First-principles data

In2AlGaS4 (P1), on the lattice of In2AlGaSe4 by PBEsol -> median energy of the optical transitions 3.934 eV